At the r2SCAN level, Pu2Tc2Ge2C (space group C2/m) shows a n(Pu 6d) per atom summed over filled states of 2.3, a n(Pu 5f) per atom summed over filled states of 5.3, a centre of gravity of the occupied Pu 5f states with respect to the Fermi energy of -1.10 eV, a n(Tc 4d) per atom summed over filled states of 6.0, a centre of gravity of the occupied Tc 4d states with respect to the Fermi energy of -2.66 eV and a n(Ge 4s) per atom summed over filled states of 1.2. At the r2SCAN shifted to the HSE06 gap level, AgIrF7 (space group Pnma) shows a calculated absorption edge offset above Eg of 0.01 eV, a direct-transition absorption onset at α = 10 × 10⁴ cm⁻¹ of 1.62 eV and a maximum theoretical PV efficiency for a 0.5-micrometer-thick absorber (direct absorption only) of 30.7 %. According to r2SCAN, Sr3TbRhO6 (space group R-3c) has an electron effective mass m* of 4.80 m_e. At the HSE06 level, a B–B defect pair (B_Si–B_Si) in beta-silicon nitride (remark: the host may rearrange around B_Si–B_Si(0)) shows a total magnetic moment in charge state 0 of 0 μB. At the r2SCAN level, CdBe2O3 (space group Pm) shows a formation energy per atom of -2.35 eV/atom. According to PBEsol, Ti3Si (space group P42/n) has a formation energy per atom of -0.53 eV/atom. At the r2SCAN+rVV10 level, terlinguaite (Hg2OCl) shows a calculated smallest direct gap including spin–orbit coupling (SOC) of 2.46 eV. At the r2SCAN with spin–orbit coupling level, CuHgSCl (space group Pmma) shows a r2SCAN gap with SOC of 1.06 eV. In the lab, CuHgSCl (orthorhombic) shows a band gap of 1.52 eV (298 K). At the r2SCAN level, CaPtZnGe2 (space group I-4m2) shows a density ρ of 7.97 g/cm³. At the r2SCAN level, BiMgF5 (space group P21/c) shows an effective electron mass in the b direction of 0.75 m_e, an electron mass 13° off the c-axis of 0.95 m_e and an electron effective mass at 13° from the normal to the bc plane of 1.2 m_e. According to SevenNet-0 (machine-learned potential), Co4Pt2Cu3Ni3 (space group Pmc21) (superlattice, 2/2 stacking) has a K0 of 202 GPa. According to r2SCAN, Sr4Bi2Te (space group I-42d) has a density ρ of 5.75 g/cm³, a formation energy ΔEcp relative to the most competing phases of -16 meV per atom and an E_coh of 3.40 eV/atom. According to r2SCAN+U+rVV10, Cs2GaTiI6 (space group Immm) has a separation of the two highest valence bands in the VBM spin channel of 0.10 eV. At the r2SCAN level, Sc3NSe (space group Cmcm) shows an unscreened Drude plasma energy of 3.28 eV, a minimum principal-axis bare plasma energy ħω_p,min of 2.80 eV, a lowest plasmon frequency of 16.44 eV, a plasmonic figure of merit −ε′/ε″ at 633 nm of 0.09, a solar absorptance at zero transmittance of 55 % and a luminous transmittance of a 10 nm thick film of 46 %. According to the learned potential PET-OMATPES, at its own relaxed structure and not DFT's, Cr2Si (space group Cmmm) has a volume after relaxation with a machine learning potential of 11.66 Å³/atom, a formation energy ΔEf with structures relaxed and evaluated by a machine-learned interatomic potential of -0.242 eV/atom and a ΔE_MLIP vs. competing phases (all phases MLIP-relaxed) of 91 meV per atom. According to r2SCAN, Ca4GaSnN2 (space group Amm2) has a CIELAB lightness of 73, a redness (a*) of 1, a CIE b* of 9 and a chroma (C*ab) of 9. According to HSE06, K2CaMnBr6 (space group R-3) has a max. abs. magnetic moment per Mn atom (within atomic spheres) of 4.56 μB. At the r2SCAN level, Rb2KRhF6 (space group Fm-3m) shows a formation energy per atom of -2.63 eV/atom. At the HSE06 with spin–orbit coupling level, conduction-band electrons in 2H-silver gallium oxide (space group P63/mmc) shows a thermopower at 900 K for a doping level of 1e+18 cm⁻³ of -515 μV/K, a thermopower at 900 K for a doping level of 1e+19 cm⁻³ of -319 μV/K and a thermopower at 900 K for a doping level of 1e+20 cm⁻³ of -140 μV/K. According to r2SCAN with HSE06 band edges, a Be self-interstitial in beryllium telluride (space group F-43m) (growth conditions giving the lowest defect formation energy) has a defect formation energy ΔHD,q (q = +2, EF = EV) of 1.12 eV, a defect formation energy ΔHD,q (q = +1, EF = EV) of 2.29 eV, a defect formation energy ΔHD,q (q = 0, EF = EV) of 4.08 eV, a defect formation energy ΔHD,q (q = -1, EF = EV) of 6.88 eV and a defect formation energy ΔHD,q (q = -2, EF = EV) of 7.98 eV. At the r2SCAN level, Ti2Ni2PdPtAl2 (space group P-4m2) shows a volume-specific absorption cross-section σ_abs/V of a small sphere in H₂O (400–700 nm) of 12 μm²/μm³ and a volume-specific absorption cross-section σ_abs/V of a small sphere in H₂O (700–1350 nm) of 7.5 μm²/μm³. At the r2SCAN level, Sr2BiAuO6 (space group C2/m) shows a Fröhlich α (holes) of 5.00, a stabilisation energy of the hole polaron of 235 meV and an average ħω_LO of 43 meV. At the r2SCAN level, Ba3PtAu2Al9 (space group P4/nmm) shows a specific surface energy of the easiest face in its most favourable termination of 0.37 J m⁻² and a work function ϕ of the energetically favoured termination of the easiest-to-form crystal face of 2.03 eV. According to r2SCAN, HfNi2ZnAl4 (space group I4/mmm) has a real part of the dielectric constant at a wavelength of 633 nm of 4.3 and an Im(ε) at 633 nm of 16. At the r2SCAN+rVV10 shifted to the HSE06 gap level, C6H10N6O4 (space group P-1) shows an index of refraction at 35° to the b-axis for a wavelength of 589 nm of 1.46, an index of refraction at 589 nm for light polarized 50° from the c-axis of 1.83 and an index of refraction at 589 nm for light polarized 44° from the c-axis of 1.88. At the HSE06+D3 level, CmPS3 (space group P-1) shows an average volume per atom of 23.2 Å³/atom. According to PET-OMat-S (machine-learned potential), YZn3Ni2 (space group Cmmm) has a wavenumber of the lowest-lying optical phonon at the Brillouin zone centre (negative if imaginary) of 22.36 cm-1. At the r2SCAN+rVV10 level, RbCdRhCl6 (space group P312) shows a rhodium electric field gradient (Vzz) of 0.67 ×10²¹ V/m², an asymmetry parameter η of the Rh EFG tensor of 0.00, a chlorine electric field gradient (Vzz) of 16.9 ×10²¹ V/m², an asymmetry parameter η of the Cl EFG tensor of 0.69, a magnitude of CQ(Cl) of 33.4 MHz and a Cl NQR frequency ν_NQR (highest line) of 17.9 MHz. At the r2SCAN+SOC level, Mg4RhPd2Au(11-20) surface (space group R-3m) (11.1 Å thick) (remark: doubtful: it includes the strain energy of another functional's geometry) shows a specific surface energy of 1.23 J m⁻². According to r2SCAN, Ti5VC5 (space group C2/m) has a K0 of 236 GPa. According to r2SCAN, neutral antisite Mg on the Zn sublattice in Mg6ZnAl (space group P3m1) (72-atom cell, μi = μi(pure element)) has a defect formation energy of 0.28 eV. At the r2SCAN level, SrPtCuZn (space group R3m) (+2.4% [1-100] uniaxial strain, lateral dimensions fixed) shows a wavenumber of the lowest-lying optical phonon at the Brillouin zone centre (negative if imaginary) of 63.42 cm-1.